Compound, Symmetry, Case, lab value, Functional, Remark, Result
Zn2Mn3O8, C2/m, for T = 300 K, -, r2SCAN+U, -, lattice thermal conductivity (a) 10 W/(m K); lattice thermal conductivity (b) 12 W/(m K); lattice thermal conductivity (c) 17 W/(m K)
Sr3AsN, Pnma, at 300 K, -, r2SCAN+rVV10, -, lattice thermal conductivity (a) 1.6 W/(m K); lattice thermal conductivity (b) 1.9 W/(m K); lattice thermal conductivity (c) 1.7 W/(m K)
SrNb8O14, Pbam, for T = 300 K, -, r2SCAN, -, lattice thermal conductivity (a) 3.1 W/(m K); lattice thermal conductivity (b) 2.8 W/(m K); lattice thermal conductivity (c) 4.9 W/(m K)
Na2Cu3Ge4O12, P-1, for T = 300 K, -, r2SCAN, -, lattice thermal conductivity 3.1 W/(m K); isotopically pure lattice thermal conductivity 3.1 W/(m K); lattice thermal conductivity in 100 nm grains 2.5 W/(m K); lattice thermal diffusivity 1.2 mm²/s; isochoric heat capacity 2.55 MJ/(m³ K); heat capacity weighted anharmonic linewidth percent of frequency 2.9
scheelite-type strontium chromate, -, for T = 300 K, -, r2SCAN, -, lattice thermal conductivity (a) 2.9 W/(m K); lattice thermal conductivity (b) 2.9 W/(m K); lattice thermal conductivity (c) 2.1 W/(m K)
NaNbS2, P6_3/mmc, for T = 600 K, -, r2SCAN, -, lattice thermal conductivity 6.4 W/(m K); isotopically pure lattice thermal conductivity 6.4 W/(m K); lattice thermal conductivity in 100 nm grains 4.9 W/(m K); lattice thermal diffusivity 2.9 mm²/s; isochoric heat capacity 2.24 MJ/(m³ K); heat capacity weighted anharmonic linewidth percent of frequency 1.9
Co3O2F4, P2_1/c, for T = 600 K, -, r2SCAN+U, -, lattice thermal conductivity 3.7 W/(m K); isotopically pure lattice thermal conductivity 3.7 W/(m K); lattice thermal conductivity in 100 nm grains 3.3 W/(m K); lattice thermal diffusivity 1.0 mm²/s; isochoric heat capacity 3.62 MJ/(m³ K); heat capacity weighted anharmonic linewidth percent of frequency 4.5
BiCrTeO6, P-31c, for T = 600 K, -, r2SCAN+U, -, lattice thermal conductivity (a) 3.6 W/(m K); lattice thermal conductivity (b) 3.6 W/(m K); lattice thermal conductivity (c) 2.7 W/(m K)
CuMgO2, Cmme, for T = 600 K, -, r2SCAN, -, lattice thermal conductivity (a) 8.8 W/(m K); lattice thermal conductivity (b) 8.9 W/(m K); lattice thermal conductivity (c) 7.9 W/(m K)
zinc bromide, I4_1/acd, for T = 300 K, -, r2SCAN+rVV10, -, lattice thermal conductivity 0.51 W/(m K); isotopically pure lattice thermal conductivity 0.51 W/(m K); lattice thermal conductivity in 100 nm grains 0.45 W/(m K); lattice thermal diffusivity 0.37 mm²/s; isochoric heat capacity 1.39 MJ/(m³ K); heat capacity weighted anharmonic linewidth percent of frequency 2.5
titanium oxybromide, Pmmn, for T = 600 K, -, r2SCAN+U+rVV10, -, lattice thermal conductivity (a) 4.8 W/(m K); lattice thermal conductivity (b) 6.9 W/(m K); lattice thermal conductivity (c) 0.59 W/(m K)
Gd2HfO5, C2/c, at 600 K, -, r2SCAN, -, lattice thermal conductivity (a) 1.4 W/(m K); lattice thermal conductivity (b) 1.4 W/(m K); lattice thermal conductivity (c) 1.2 W/(m K)
La3SiN4F, Pnma, at 600 K, -, r2SCAN, -, lattice thermal conductivity (a) 1.7 W/(m K); lattice thermal conductivity (b) 1.5 W/(m K); lattice thermal conductivity (c) 1.3 W/(m K)
WC-type zirconium monotelluride, -, for T = 300 K, -, r2SCAN, "metallic, and in good metals electrons carry most of the heat; the lattice part leaves out scattering by electrons, so may be too high", lattice thermal conductivity 25 W/(m K); isotopically pure lattice thermal conductivity 28 W/(m K); lattice thermal conductivity in 100 nm grains 14 W/(m K); lattice thermal diffusivity 15 mm²/s; isochoric heat capacity 1.63 MJ/(m³ K); heat capacity weighted anharmonic linewidth percent of frequency 0.33
Mg3In2Se6, R3, for T = 300 K, -, r2SCAN+rVV10, -, lattice thermal conductivity 3.4 W/(m K); isotopically pure lattice thermal conductivity 3.5 W/(m K); lattice thermal conductivity in 100 nm grains 1.9 W/(m K); lattice thermal diffusivity 2.5 mm²/s; isochoric heat capacity 1.40 MJ/(m³ K); heat capacity weighted anharmonic linewidth percent of frequency 1.3
Cu2MnGaTe4, I-42m, for T = 300 K, -, r2SCAN+rVV10, "metallic, and in good metals electrons carry most of the heat; the lattice part leaves out scattering by electrons, so may be too high", lattice thermal conductivity (a) 7.5 W/(m K); lattice thermal conductivity (b) 7.5 W/(m K); lattice thermal conductivity (c) 7.3 W/(m K)
InAl3As4, P-43m, at 300 K, -, r2SCAN, -, lattice thermal conductivity 31 W/(m K); isotopically pure lattice thermal conductivity 31 W/(m K); lattice thermal conductivity in 100 nm grains 11 W/(m K); lattice thermal diffusivity 20 mm²/s; isochoric heat capacity 1.55 MJ/(m³ K); heat capacity weighted anharmonic linewidth percent of frequency 0.37
Zn2SnSiAs4, I-4, for T = 300 K, -, r2SCAN, -, lattice thermal conductivity (a) 15 W/(m K); lattice thermal conductivity (b) 15 W/(m K); lattice thermal conductivity (c) 15 W/(m K)
gallium(III) sulfide, Imm2, for T = 600 K, -, r2SCAN, -, lattice thermal conductivity (a) 9.4 W/(m K); lattice thermal conductivity (b) 4.7 W/(m K); lattice thermal conductivity (c) 4.2 W/(m K)
iron(II) tantalate, P4_2/mnm, for T = 600 K, -, r2SCAN+U, -, lattice thermal conductivity 3.4 W/(m K); isotopically pure lattice thermal conductivity 3.4 W/(m K); lattice thermal conductivity in 100 nm grains 2.9 W/(m K); lattice thermal diffusivity 1.0 mm²/s; isochoric heat capacity 3.29 MJ/(m³ K); heat capacity weighted anharmonic linewidth percent of frequency 7.2
vanadium monoxide, Pmmn, for T = 300 K, -, r2SCAN+U, -, lattice thermal conductivity 64 W/(m K); isotopically pure lattice thermal conductivity 64 W/(m K); lattice thermal conductivity in 100 nm grains 33 W/(m K); lattice thermal diffusivity 20 mm²/s; isochoric heat capacity 3.26 MJ/(m³ K); heat capacity weighted anharmonic linewidth percent of frequency 0.53
ordered Hg0.25Zn0.75S, P-43m, for T = 300 K, -, r2SCAN, -, lattice thermal conductivity 4.0 W/(m K); isotopically pure lattice thermal conductivity 4.2 W/(m K); lattice thermal conductivity in 100 nm grains 2.9 W/(m K); lattice thermal diffusivity 2.2 mm²/s; isochoric heat capacity 1.80 MJ/(m³ K); heat capacity weighted anharmonic linewidth percent of frequency 1.9
barium trisulfide, P-42_1m, for T = 600 K, -, r2SCAN+rVV10, -, lattice thermal conductivity 1.1 W/(m K); isotopically pure lattice thermal conductivity 1.1 W/(m K); lattice thermal conductivity in 100 nm grains 0.84 W/(m K); lattice thermal diffusivity 0.68 mm²/s; isochoric heat capacity 1.64 MJ/(m³ K); heat capacity weighted anharmonic linewidth percent of frequency 7.7
tellurite (tellurium dioxide), -, for T = 300 K, "TeO2 (paratellurite, P41212): thermal conductivity 3 W/(m K) (single crystal)", r2SCAN+rVV10, -, lattice thermal conductivity 4.0 W/(m K); isotopically pure lattice thermal conductivity 4.0 W/(m K); lattice thermal conductivity in 100 nm grains 3.0 W/(m K); lattice thermal diffusivity 1.8 mm²/s; isochoric heat capacity 2.15 MJ/(m³ K); heat capacity weighted anharmonic linewidth percent of frequency 2.3